DFT results

Formula & Symmetry & Functional & Remark & Result \\
\hline
Cs3RbAu4O4 & Imm2 & HSE06 hybrid DFT & - & average distance between Cs and its 4 nearest neighbours 3.070 Å \\
ScSnTe3 & P21/m & r2SCAN+rVV10 & - & density of states at the Fermi energy including spin-orbit interaction 0.61 per eV per atom \\
AcNBr & C2/m, No. 12 & r2SCAN+rVV10 & - & number of electrons in occupied 4p states per Br atom 5.2; VBM-referenced center of mass of the occupied Br 4p partial DOS -3.56 eV \\
Ba5As2OS & Cmc21 & r2SCAN+SOC & The undoped crystal's own electrons and holes change the coefficient by 10 μV/K or more up to 10¹⁸ per cm³ at 900 K, and the second set's often at heavier doping and lower temperature too. Those values hang on the gap, and on giving electrons and holes the same relaxation time. r2SCAN usually makes a gap too narrow. HSE06 gives these bands a gap of 1.12 eV & σ$_a$/τ (undoped, 600 K) 0.0028 ×10¹⁸ per Ω m s; σ$_a$/τ (undoped, 900 K) 0.064 ×10¹⁸ per Ω m s; ratio of b-axis electrical conductivity to relaxation time at 600 K without doping 0.00026 ×10¹⁸ per Ω m s; ratio of b-axis electrical conductivity to relaxation time at 900 K without doping 0.0054 ×10¹⁸ per Ω m s; undoped electrical conductivity over relaxation time along the c axis at 600 K 0.0014 ×10¹⁸ per Ω m s; undoped electrical conductivity over relaxation time along the c axis at 900 K 0.037 ×10¹⁸ per Ω m s \\
rhombohedral BiI$_3$ & R$\bar{3}$, No. 148 & r2SCAN+rVV10 & - & bismuth phonon band centre 75 cm-1; iodine phonon band centre 72 cm-1 \\
TiV$_5$ZnGa & Cmmm, No. 65 & r2SCAN meta-GGA & - & formation energy from the elements -0.15 eV/atom \\
Ba$_9$In$_3$N$_2$ & P$\bar{3}$m1, No. 164 & r2SCAN meta-GGA & - & number of interstitial electrons per formula unit 0.18 \\
Sr$_3$MgPtO$_6$ & R$\bar{3}$c, No. 167 & r2SCAN meta-GGA & - & m$_h$* (ab plane) 4.3 m_e; hole effective mass along the c axis 1.4 m_e \\